When EuPd(IO3)4 (P1) is calculated with r²SCAN, the Eu 5d electron count per atom (filled states) is 0.8, the europium 5d band centre (filled states only, Fermi level at zero) is -5.96 eV, the Eu 4f electron count per atom (filled states) is 6.8, the europium 4f band centre (filled states only, Fermi level at zero) is -0.38 eV, the Pd 4d electron count per atom (filled states) is 8.6 and the palladium 4d band centre (filled states only, Fermi level at zero) is -3.01 eV.

When K2AgIn3Se6 (C2/c) is calculated with r2SCAN+rVV10, the K 3p electron count per atom (filled states) is 6.0, the barycentre of the filled part of the K 3p band referenced to the valence band edge E_v is -13.34 eV, the Ag 4d electron count per atom (filled states) is 9.9, the barycentre of the filled part of the Ag 4d band referenced to the valence band edge E_v is -2.73 eV, the In 5s electron count per atom (filled states) is 1.0 and the barycentre of the filled part of the In 5s band referenced to the valence band edge E_v is -5.82 eV.

When Ge2Ta2O7 (Cmc21) is calculated with r²SCAN, the O 2p electron count per atom (filled states) is 4.9 and the barycentre of the filled part of the O 2p band referenced to the valence band edge E_v is -3.58 eV.

We ran r²SCAN on Pd15AuSn4 (P4/mmm) and found that its Sn 5p electron count per atom (filled states) is 2.4 and its tin 5p band centre (filled states only, Fermi level at zero) is -4.25 eV.

We ran r²SCAN on LaCuZn (Pnma) and found that its La 5d electron count per atom (filled states) is 2.7, its lanthanum 5d band centre (filled states only, Fermi level at zero) is -2.01 eV, its La 4f electron count per atom (filled states) is 0.2, its lanthanum 4f band centre (filled states only, Fermi level at zero) is -1.40 eV, its Cu 3d electron count per atom (filled states) is 9.7 and its copper 3d band centre (filled states only, Fermi level at zero) is -3.13 eV.

When C24H12Br2O6 (P-1) is calculated with r2SCAN+rVV10, the C 2p electron count per atom (filled states) is 2.7, the barycentre of the filled part of the C 2p band referenced to the valence band edge E_v is -5.22 eV, the H 1s electron count per atom (filled states) is 0.7, the barycentre of the filled part of the H 1s band referenced to the valence band edge E_v is -7.16 eV, the O 2p electron count per atom (filled states) is 4.1 and the barycentre of the filled part of the O 2p band referenced to the valence band edge E_v is -5.83 eV.

We ran r²SCAN on Ca3PdAl3 (C2/m) and found that its Pd 4d electron count per atom (filled states) is 9.5, its palladium 4d band centre (filled states only, Fermi level at zero) is -3.67 eV, its Al 3p electron count per atom (filled states) is 2.7 and its aluminum 3p band centre (filled states only, Fermi level at zero) is -1.90 eV.

We ran r²SCAN on Sm3Cu4Ge4 (Immm) and found that its Sm 5d electron count per atom (filled states) is 2.3, its samarium 5d band centre (filled states only, Fermi level at zero) is -2.58 eV, its Cu 3d electron count per atom (filled states) is 9.7, its copper 3d band centre (filled states only, Fermi level at zero) is -3.12 eV, its Ge 4s electron count per atom (filled states) is 1.4 and its germanium 4s band centre (filled states only, Fermi level at zero) is -8.75 eV.

When Ag6InF12 (R-3) is calculated with r²SCAN, the Ag 4d electron count per atom (filled states) is 9.6, the barycentre of the filled part of the Ag 4d band referenced to the valence band edge E_v is -1.92 eV, the In 5s electron count per atom (filled states) is 0.4, the barycentre of the filled part of the In 5s band referenced to the valence band edge E_v is -6.42 eV, the In 5p electron count per atom (filled states) is 0.5 and the barycentre of the filled part of the In 5p band referenced to the valence band edge E_v is -4.79 eV.

When Rb4SiTe4 (P42/nmc) is calculated with r2SCAN+rVV10, the Rb 4p electron count per atom (filled states) is 6.0, the barycentre of the filled part of the Rb 4p band referenced to the valence band edge E_v is -10.89 eV, the Si 3p electron count per atom (filled states) is 2.5, the Te 5s electron count per atom (filled states) is 1.8, the barycentre of the filled part of the Te 5s band referenced to the valence band edge E_v is -9.81 eV and the Te 5p electron count per atom (filled states) is 4.9.

When NiPd3Te8 (C2/m) is calculated with r2SCAN+rVV10, the Ni 3d electron count per atom (filled states) is 8.8, the nickel 3d band centre (filled states only, Fermi level at zero) is -2.49 eV, the Pd 4d electron count per atom (filled states) is 9.1, the palladium 4d band centre (filled states only, Fermi level at zero) is -3.85 eV, the Te 5s electron count per atom (filled states) is 1.9 and the tellurium 5s band centre (filled states only, Fermi level at zero) is -11.73 eV.

When YScPt2 (P21/m) is calculated with r²SCAN, the Y 4d electron count per atom (filled states) is 2.1, the yttrium 4d band centre (filled states only, Fermi level at zero) is -2.72 eV, the Sc 3d electron count per atom (filled states) is 1.8, the scandium 3d band centre (filled states only, Fermi level at zero) is -2.85 eV, the Pt 5d electron count per atom (filled states) is 9.0 and the platinum 5d band centre (filled states only, Fermi level at zero) is -3.56 eV.

We ran r²SCAN on La2Ru5B4 (Fmmm) and found that its B 2p electron count per atom (filled states) is 2.3 and its boron 2p band centre (filled states only, Fermi level at zero) is -3.47 eV.

When Ce4MnBr5 (C2/m) is calculated with r2SCAN+rVV10, the Ce 5d electron count per atom (filled states) is 2.0, the barycentre of the filled part of the Ce 5d band referenced to the valence band edge E_v is -2.27 eV, the Ce 4f electron count per atom (filled states) is 1.2, the barycentre of the filled part of the Ce 4f band referenced to the valence band edge E_v is -0.35 eV, the Mn 3d electron count per atom (filled states) is 5.7 and the barycentre of the filled part of the Mn 3d band referenced to the valence band edge E_v is -1.74 eV.

We ran r²SCAN on Ba6Y3Cu9O20 (Pmmm) and found that its O 2p electron count per atom (filled states) is 5.2 and its oxygen 2p band centre (filled states only, Fermi level at zero) is -2.85 eV.

We ran r²SCAN on RuCuZnAl (Pmmm) and found that its Ru 4d electron count per atom (filled states) is 7.9, its ruthenium 4d band centre (filled states only, Fermi level at zero) is -2.58 eV, its Cu 3d electron count per atom (filled states) is 9.7, its copper 3d band centre (filled states only, Fermi level at zero) is -3.78 eV, its Zn 3d electron count per atom (filled states) is 9.9 and its zinc 3d band centre (filled states only, Fermi level at zero) is -7.66 eV.